chromium niobate (space group C2/m, no. 12) by r2SCAN+U -> E$_{hull}$ 39 meV per atom, D$_{calc}$ 4.67 g/cm3
K$_2$LiVBr$_6$ (space group C2/m, no. 12) by r2SCAN+U+rVV10 -> E$_{hull}$ 0.0 meV per atom, D$_{calc}$ 3.59 g/cm3